DFT results

PET-OMat-S (machine-learned potential) predicts that CsGaSe3 (space group Cc, no. 9) has a unit cell volume (20 atoms) of 728.4 Å³ and a volume per atom of 36.42 Å³.

r2SCAN+U gives LiVO2 (space group P-1) a conventional cell volume (Z = 3) of 109.3 Å³.

r2SCAN gives AsI3Zn3 (space group Cmc21, no. 36) a volume of the unit cell (Z = 4) of 873.3 Å³.

PBEsol predicts that MoN3Nb2 (space group I4/mmm, no. 139) has a volume of the unit cell of 123.7 Å³ and a number of atoms in the cell of 12.

r2SCAN predicts that AuCa2Ge3Zn4 (space group P-4m2, no. 115) has a unit cell volume of 189.7 Å³ and a number of formula units Z of 1.

vdW-DF-cx predicts that GeO2Sn (space group Cm, no. 8) has a unit cell volume of 256.8 Å³ and a number of formula units Z of 4.

PBEsol gives Al2PtRu (space group P4/mmm, no. 123) a unit cell volume (Z = 1) of 54.12 Å³.

r2SCAN predicts that CaRhSb2 (space group P4/nmm, no. 129) has a cell volume (Z = 2) of 193.6 Å³.